Crystal  Method  W<sub>sep</sub> [J/m^2]  Minimum distance across the interface d<sub>min</sub> [angstrom]  Interface dipole [eV]
AgI (110) [F-43m]/CaF<sub>2</sub> (110) [Fm-3m]  r2SCAN+rVV10  0.22  2.40  1.56
rhombohedral BaSnF6 (11-20) with a trigonal CaCd2P2 (0001) overlayer  r2SCAN+rVV10  0.32  2.47  0.06